Simulation summary

- YAsS [P4/nmm]: r2SCAN meta-GGA field gradient Vzz (Y) 2.00 ×10²¹ V/m², field gradient's asymmetry (Y) 0.00, field gradient Vzz (As) -31.9 ×10²¹ V/m², field gradient's asymmetry (As) 0.00, quadrupole coupling size (As) 240 MHz, highest NQR line (As) 120 MHz
- ordered Pd3In0.75Al0.25 [P4/mmm, No. 123]: r2SCAN meta-GGA field gradient Vzz (Al) -0.21 ×10²¹ V/m², field gradient's asymmetry (Al) 0.00, quadrupole coupling size (Al) 0.731 MHz, highest NQR line (Al) 0.219 MHz
- CuAlI2Br2 [C2]: r²SCAN+rVV10 field gradient Vzz (Cu) 1.00 ×10²¹ V/m², field gradient's asymmetry (Cu) 0.59, quadrupole coupling size (Cu) 5.32 MHz, highest NQR line (Cu) 2.81 MHz, field gradient Vzz (Al) -0.25 ×10²¹ V/m², field gradient's asymmetry (Al) 0.78
- Sc3NiGe2 [Pnma]: r2SCAN meta-GGA field gradient Vzz (Ni) 6.23 ×10²¹ V/m², field gradient's asymmetry (Ni) 0.37, quadrupole coupling size (Ni) 24.4 MHz, highest NQR line (Ni) 12.5 MHz
- lead(II) arsenate [P21/c, No. 14]: r2SCAN meta-GGA field gradient Vzz (As) 4.00 ×10²¹ V/m², field gradient's asymmetry (As) 0.73, quadrupole coupling size (As) 30.1 MHz, highest NQR line (As) 16.3 MHz
- KAsH [C2/m, No. 12]: r2SCAN meta-GGA field gradient Vzz (K) 1.64 ×10²¹ V/m², field gradient's asymmetry (K) 0.13, quadrupole coupling size (K) 2.39 MHz, highest NQR line (K) 1.20 MHz, field gradient Vzz (As) -36.2 ×10²¹ V/m², field gradient's asymmetry (As) 0.36
- cerium vanadate [I41/amd, No. 141]: r²SCAN+U field gradient Vzz (V) -4.93 ×10²¹ V/m², field gradient's asymmetry (V) 0.00, quadrupole coupling size (V) 6.19 MHz, highest NQR line (V) 1.33 MHz, field gradient Vzz (O) 1.97 ×10²¹ V/m², field gradient's asymmetry (O) 0.52
- PtGe2Te2S2 [C2/m, No. 12]: r²SCAN+rVV10 field gradient Vzz (Ge) -10.2 ×10²¹ V/m², field gradient's asymmetry (Ge) 0.28, quadrupole coupling size (Ge) 48.3 MHz, highest NQR line (Ge) 7.99 MHz, field gradient Vzz (Te) 19.2 ×10²¹ V/m², field gradient's asymmetry (Te) 0.94
- Hg2CuBS4 [I-4, No. 82]: r2SCAN meta-GGA field gradient Vzz (S) 7.83 ×10²¹ V/m², field gradient's asymmetry (S) 0.50, quadrupole coupling size (S) 13.1 MHz, highest NQR line (S) 6.83 MHz
- SnNiHo [Pnma, No. 62]: r2SCAN meta-GGA field gradient Vzz (Ni) 2.11 ×10²¹ V/m², field gradient's asymmetry (Ni) 0.93, quadrupole coupling size (Ni) 8.27 MHz, highest NQR line (Ni) 4.70 MHz, field gradient Vzz (Sn) 10.3 ×10²¹ V/m², field gradient's asymmetry (Sn) 0.08
- SnGa2La8 [C2/m, No. 12]: r2SCAN meta-GGA field gradient Vzz (Ga) 1.92 ×10²¹ V/m², field gradient's asymmetry (Ga) 0.66, quadrupole coupling size (Ga) 7.92 MHz, highest NQR line (Ga) 4.24 MHz, field gradient Vzz (Sn) -3.80 ×10²¹ V/m², field gradient's asymmetry (Sn) 0.82
- MnGeI4 [C2/m, No. 12]: r²SCAN+U+rVV10 field gradient Vzz (Mn) 0.115 ×10²¹ V/m², field gradient's asymmetry (Mn) 0.87, quadrupole coupling size (Mn) 0.921 MHz, highest NQR line (Mn) 0.249 MHz, field gradient Vzz (Ge) 0.33 ×10²¹ V/m², field gradient's asymmetry (Ge) 0.33
- Pt7ScGe2 [I4/mmm, No. 139]: r2SCAN meta-GGA field gradient Vzz (Sc) -0.51 ×10²¹ V/m², field gradient's asymmetry (Sc) 0.00, quadrupole coupling size (Sc) 2.72 MHz, highest NQR line (Sc) 0.583 MHz, field gradient Vzz (Ge) 0.61 ×10²¹ V/m², field gradient's asymmetry (Ge) 0.00
- V2BaTeO8 [P21/c, No. 14]: r2SCAN meta-GGA field gradient Vzz (Ba) -9.83 ×10²¹ V/m², field gradient's asymmetry (Ba) 0.56, quadrupole coupling size (Ba) 56.1 MHz, highest NQR line (Ba) 29.5 MHz, field gradient Vzz (Te) -45.3 ×10²¹ V/m², field gradient's asymmetry (Te) 0.10
- MnNi8 [I4/mmm]: r2SCAN meta-GGA field gradient Vzz (Mn) -0.07 ×10²¹ V/m², field gradient's asymmetry (Mn) 0.00, quadrupole coupling size (Mn) 0.541 MHz, highest NQR line (Mn) 0.162 MHz
- Zn3WHf4 [P4/mmm, No. 123]: r2SCAN meta-GGA field gradient Vzz (W) 26.9 ×10²¹ V/m², field gradient's asymmetry (W) 0.00
- Na2La2Ti3O10 [I4/mmm]: r2SCAN meta-GGA field gradient Vzz (Na) -0.78 ×10²¹ V/m², field gradient's asymmetry (Na) 0.00, quadrupole coupling size (Na) 1.96 MHz, highest NQR line (Na) 0.979 MHz, field gradient Vzz (La) 2.28 ×10²¹ V/m², field gradient's asymmetry (La) 0.00
- BNH2F2 [Cmc21]: r²SCAN+rVV10 field gradient Vzz (F) 14.7 ×10²¹ V/m², field gradient's asymmetry (F) 0.07
- Sc4ZrIn2 [P-1]: r2SCAN meta-GGA field gradient Vzz (Zr) 4.52 ×10²¹ V/m², field gradient's asymmetry (Zr) 0.52, quadrupole coupling size (Zr) 19.2 MHz, highest NQR line (Zr) 5.51 MHz
- In5Au6Ca [C2/m, No. 12]: r2SCAN meta-GGA field gradient Vzz (Ca) 1.72 ×10²¹ V/m², field gradient's asymmetry (Ca) 0.66, quadrupole coupling size (Ca) 1.69 MHz, highest NQR line (Ca) 0.346 MHz
- Ga2NiCa2 [C2/m, No. 12]: r2SCAN meta-GGA field gradient Vzz (Ni) 1.44 ×10²¹ V/m², field gradient's asymmetry (Ni) 0.32, quadrupole coupling size (Ni) 5.65 MHz, highest NQR line (Ni) 2.87 MHz
- SbBO3 [C2/c, No. 15]: r²SCAN+rVV10 field gradient Vzz (Sb) -35.7 ×10²¹ V/m², field gradient's asymmetry (Sb) 0.21, quadrupole coupling size (Sb) 469 MHz, highest NQR line (Sb) 139 MHz, field gradient Vzz (B) 2.71 ×10²¹ V/m², field gradient's asymmetry (B) 0.21
- K2GeSeS2 [P-1, No. 2]: r²SCAN+rVV10 field gradient Vzz (Ge) -8.33 ×10²¹ V/m², field gradient's asymmetry (Ge) 0.85, quadrupole coupling size (Ge) 39.5 MHz, highest NQR line (Ge) 6.18 MHz, field gradient Vzz (Se) 39.3 ×10²¹ V/m², field gradient's asymmetry (Se) 0.12
- Pt3Ag2Se8 [C2/m, No. 12]: r2SCAN meta-GGA field gradient Vzz (Ag) -3.17 ×10²¹ V/m², field gradient's asymmetry (Ag) 0.03